Computed values

At the r²SCAN level, W₅Ta₂Cu (Pm) shows a cell volume V (8 atoms) of 127.5 Å³. At the r2SCAN+rVV10 level, PdZn₂₃Cd₈Te₃₂ (P4̄2m) shows a volume of the conventional unit cell (Z = 1) of 1896 Å³. At the HSE06 level, MgPH (Pnma) shows a cell volume of 226.1 Å³ and a number of atoms in the cell of 12. At the r²SCAN level, Ga₄Au₃RhSr₂ (P4̄m2) shows a volume of the conventional unit cell (10 atoms) of 206.3 Å³. According to r2SCAN+rVV10, SnK₂I₆ (I4/m) has a unit-cell volume of 726.3 Å³, a number of formula units Z of 2 and a volume per atom of 40.35 Å³. At the r²SCAN level, SnPt₆Nb (P4/mmm) shows a unit-cell volume (Z = 1) of 128.3 Å³. According to r2SCAN+rVV10, HfTlSe₂ (R3̄m) has a unit cell volume (hexagonal axes) of 312.0 Å³, a number of atoms in the cell of 12 and a volume per atom of 26.00 Å³. According to MACE-MPA-0 (machine-learned potential), Sn₄Ti₂SrBaO₁₂ (I4mm) (remark: doubtful: it relaxed to a cell whose proportions differ from the given one's by over 8%) has a volume of the unit cell of 568.2 Å³, a number of atoms in the cell of 40 and a volume per atom of 14.20 Å³.